DFT results

Task: estimate the r2SCAN+rVV10 result for C2H8CuMoN2O4 (space group P2_1/c, #14).
Answer: m_h* (∥ layers) 38 mₑ, m*_DOS,h 17 mₑ, N_v at room temperature 1.8e+21 cm^-3, E(VB) − E(VB−1) in the spin channel of the valence-band maximum 0.00 eV and magnitude of the VBM offset between spin channels 0.09 eV

Task: estimate the r2SCAN+rVV10 result for Br2IU (space group Cmcm, #63).
Answer: m_h* (∥ layers) 1.4 mₑ, m*_DOS,h 4.3 mₑ, N_v at room temperature 2.2e+20 cm^-3, E(VB) − E(VB−1) in the spin channel of the valence-band maximum 0.00 eV and magnitude of the VBM offset between spin channels 1.85 eV